With PBE0@PBE, we obtain for a (110) film of InP (about 8 Å thick, with As for the outermost P) a computed energy gap of 2.44 eV.
Calculations on Na2LiAlF6 [I4122] with r2SCAN+rVV10 yield an enthalpy of formation of -3.44 eV per atom.
Calculations on Rb2PdC2 [P-3m1] with r2SCAN+rVV10 yield a net magnetization of 0.00 μ_B/atom.
With PBE+D3(BJ), we obtain for a free-standing 2D crystal of 1T-Nb2CS2 (1-layer) a cleaving energy of 0.60 J/m2.